First-principles data

formula, symmetry, method, remark, result
Zr3Fe8In, R3m, r2SCAN, -, states at the Fermi level 0.65 per eV per atom
amorphous In71Ga16Si13 oxide, -, r2SCAN, a learned potential made the glass, static dielectric constant 14.266